Simulation summary

[r2SCAN] CoCu2Be2 (P4/mmm): volume of the unit cell (10 atoms) = 95.00 Å³
[PBEsol] IrCoAl2 (P4/mmm, no. 123): volume of the unit cell = 49.44 Å³, number of formula units Z = 1
[MACE-MPA-0+D3(BJ) (machine-learned potential)] SnZrSi2O8 (P3m1): volume of the unit cell (12 atoms) = 270.1 Å³, volume per atom = 22.51 Å³
[HISS] Ti2Ag4Ni2B (I4/mmm): volume of the unit cell = 278.1 Å³, number of formula units Z = 2
[MS0] H4PbNCl3 (R3, no. 146): volume of the unit cell (hexagonal axes, 27 atoms) = 526.1 Å³
[PBEsol] InGa4PN3Sb (Cm): volume of the unit cell = 328.1 Å³, number of atoms in the cell = 20, volume per atom = 16.40 Å³
[PBE] Ta2Co (I4/mcm, no. 140): volume of the unit cell = 186.7 Å³, number of atoms in the cell = 12, volume per atom = 15.56 Å³
[SevenNet-l3i5 (machine-learned potential)] CdNi3O4 (C2/m, no. 12): volume of the unit cell = 166.0 Å³, number of atoms in the cell = 16, volume per atom = 10.37 Å³
[MACE-MPA-0 (machine-learned potential)] HfMn3Zn8 (P3m1): volume of the unit cell = 178.1 Å³, number of atoms in the cell = 12, volume per atom = 14.84 Å³
[r2SCAN] LaRe4B4 (P42/n): volume of the unit cell = 237.4 Å³, number of formula units Z = 2
[r2SCAN+U] BeTiF4 (I41/a, no. 88): volume of the unit cell = 237.8 Å³, number of atoms in the cell = 24
[MS1] Ta4Ti3 (P6/mmm, no. 191): volume of the unit cell (Z = 1) = 122.4 Å³
[HSE06] CaTiPt2In (I-4m2): volume of the unit cell = 207.8 Å³, number of atoms in the cell = 10
[PBEsol+D3(BJ)] AuZn (Pmma) (remark: doubtful): volume of the unit cell = 59.07 Å³, number of atoms in the cell = 4
[PBEsol] Sc2Ru4BCSi2 (Amm2, no. 38): volume of the unit cell (20 atoms) = 261.5 Å³
[MACE-MPA-0 (machine-learned potential)] Na2LaLuS4 (C2/m, no. 12): volume of the unit cell = 384.0 Å³, number of formula units Z = 2
[PET-OMat-S (machine-learned potential)] NaAu (Pm-3m): volume of the unit cell (Z = 1) = 43.91 Å³
[PBEsol] W7Ge (I4/mmm, no. 139): volume of the unit cell (Z = 2) = 247.6 Å³
[SevenNet-l3i5 (machine-learned potential)] HfNbRu2N4 (P3m1, no. 156): volume of the unit cell (Z = 1) = 108.6 Å³
[PBEsol] D019 Mg3Sn: volume of the unit cell (Z = 2) = 176.6 Å³
[HSE06] CaTe (F-43m): volume of the unit cell (Z = 4) = 357.5 Å³
[PBEsol] BaAuSeF (P4/nmm, no. 129): volume of the unit cell = 170.7 Å³, number of atoms in the cell = 8
[SevenNet-l3i5 (machine-learned potential)] Lu4O4HF3 (Pm, no. 6): volume of the unit cell = 148.2 Å³, number of atoms in the cell = 12
[HSE06] orthorhombic aluminum tungstate: volume of the unit cell (68 atoms) = 1059 Å³, volume per atom = 15.57 Å³